DFT results

Task: estimate the r²SCAN+rVV10 result for Cl2MoO5W in P-1, No. 2.
Answer: volume per atom 17.3 Å3/atom

Q: What does r²SCAN+U give for ordered Ba0.5Ca0.5MnO3 in P-62c, No. 190?
A: The volume per atom is 11.9 Å3/atom.